r2SCAN predicts that Ba₄Pt [Pm3̄m, No. 221] has a unit cell volume (5 atoms) of 259.2 Å³ and a volume per atom of 51.85 Å³.
r2SCAN gives AlPmSi [I4₁md, No. 109] a volume of the unit cell (12 atoms) of 256.2 Å³.
PBE gives Cd2BiAsSe6 [P31m] a conventional cell volume (Z = 1) of 271.3 Å³.
r2SCAN predicts that Fe₃Hf₄Zn [P4/mmm, No. 123] has a unit-cell volume of 129.3 Å³ and a number of formula units Z of 1.
r2SCAN predicts that half-Heusler AsHfRh has a unit cell volume (Z = 4) of 220.9 Å³.
r²SCANh gives tetragonal lead tellurite a cell volume V of 344.0 Å³, a number of atoms in the cell of 20 and a volume per atom of 17.20 Å³.
SevenNet-l3i5 (machine-learned potential) predicts that ordered Al₀.₂₅In₀.₇₅N [Pm3̄m, No. 221] has a volume of the conventional unit cell of 97.13 Å³, a number of atoms in the cell of 8 and a volume per atom of 12.14 Å³.
r²SCAN+rVV10 gives ordered Hg₀.₂₅Cd₀.₇₅Se [P4̄3m, No. 215] a unit-cell volume (8 atoms) of 228.5 Å³.
rigid-ion Morse (force field) gives Ba₂O₆SnTi [Pmm2, No. 25] (remark: doubtful) a conventional cell volume (Z = 1) of 134.4 Å³.
r²SCAN+rVV10 gives InAlSe2 [I4/mcm] a conventional cell volume (16 atoms) of 401.3 Å³ and a volume per atom of 25.08 Å³.
r²SCAN+U predicts that Ni₃O₅Ti [P6₃/mmc, No. 194] has a conventional cell volume of 203.0 Å³ and a number of formula units Z of 2.
PBE gives TaW2NbC3 [Cm] a unit-cell volume of 166.8 Å³, a number of atoms in the cell of 14 and a volume per atom of 11.91 Å³.
PET-OMAD-S (machine-learned potential) gives TaZr2TiSi8 [Amm2] a cell volume (24 atoms) of 366.0 Å³ and a volume per atom of 15.25 Å³.
r²SCAN+rVV10 predicts that FeCl4 [Cmmm] has a unit-cell volume (Z = 2) of 229.0 Å³.
r2SCAN gives CrB-type NbB [Cmcm] a conventional cell volume (8 atoms) of 91.36 Å³.
PBEsol gives MoTi2C [Cmcm] a conventional cell volume (16 atoms) of 204.4 Å³.